formula & space group & case & theory & remark & result \\
\hline
rhombohedral LuZrPSe & R3m, rhombohedral & on the lattice of ScZrPSe & rev-vdW-DF2 & - & density of states within about 0.2 eV of the Fermi energy 0.283 states/eV per atom; Fermi-surface average of v$_F$ 3.503 10⁵ m/s \\
rhombohedral Zr$_3$VC$_3$N & R3m, rhombohedral & - & r²SCAN+D3(BJ) & - & density of states within about 0.2 eV of the Fermi energy 0.212 states/eV per atom \\
rhombohedral Zr$_2$IrRu$_3$ & R$\bar{3}$m, rhombohedral & +0.75% biaxial strain in the (0001) plane & DFT-LDA & doubtful: the average over energy may be far from the value at the Fermi level itself, and can even change the other way & density of states within about 0.2 eV of the Fermi energy 1.154 states/eV per atom \\
trigonal IrCu$_2$ & P$\bar{3}$m1, trigonal & - & optB88-vdW & - & density of states within about 0.2 eV of the Fermi energy 0.737 states/eV per atom; Fermi-surface average of v$_F$ 4.088 10⁵ m/s; free-carrier plasma energy averaged over all directions 6.586 eV; ħω_p,ab 6.903 eV; Drude plasma energy ħω_p along the c axis 5.900 eV; direction-averaged ρλ 7.903 10⁻¹⁶ Ω m² \\